BaSi (barium monosilicide) [Cmcm, orthorhombic] by DFT (r2SCAN) => mean density of states in a window of roughly ±0.2 eV centred on EF 0.232 states/eV per atom, mean magnitude of the group velocity on the Fermi surface 3.068 10⁵ m/s, orientationally averaged unscreened plasma frequency 1.670 eV, ρ × λ (directional average) 77.26 10⁻¹⁶ Ω m²
AlAu2Hf [Fm-3m, cubic] by DFT (PBEsol) => mean density of states in a window of roughly ±0.2 eV centred on EF 0.307 states/eV per atom, G_VRH 25.49 GPa, Young's modulus (Voigt–Reuss–Hill average) 72.61 GPa, elastic constant C11 175.2 GPa, elastic constant C12 152.4 GPa, elastic constant C44 43.27 GPa
AlCo2W [P4/mmm, tetragonal] by DFT (PBEsol) => mean density of states in a window of roughly ±0.2 eV centred on EF 0.453 states/eV per atom, mean magnitude of the group velocity on the Fermi surface 3.879 10⁵ m/s, G_VRH 145.3 GPa, Young's modulus (Voigt–Reuss–Hill average) 364.7 GPa, elastic constant C11 463.4 GPa, elastic constant C12 125.7 GPa
AlNbC2 [P3m1, trigonal] by DFT (PBEsol) (remark: doubtful: the cell's symmetry or starting geometry may have kept it from a lower structure) => mean density of states in a window of roughly ±0.2 eV centred on EF 0.293 states/eV per atom, mean magnitude of the group velocity on the Fermi surface 3.963 10⁵ m/s, orientationally averaged unscreened plasma frequency 3.380 eV, intraband plasma energy for polarisation parallel to the basal plane 2.921 eV, unscreened plasma frequency along c 4.147 eV, ρ × λ (directional average) 18.57 10⁻¹⁶ Ω m²
ZrHfC2 (11-20) surface [R-3m, rhombohedral], 6.6 Å film by DFT (PBEsol) (remark: doubtful) => mean density of states in a window of roughly ±0.2 eV centred on EF 0.255 states/eV per atom
AlIn2N2P [I-4m2] by DFT (r2SCAN) (remark: doubtful) => mean density of states in a window of roughly ±0.2 eV centred on EF 0.022 states/eV per atom
antiperovskite InSc3C by DFT (LDA) (remark: doubtful) => mean density of states in a window of roughly ±0.2 eV centred on EF 0.163 states/eV per atom
WC-type niobium(III) nitride by DFT (PBE) => mean density of states in a window of roughly ±0.2 eV centred on EF 0.115 states/eV per atom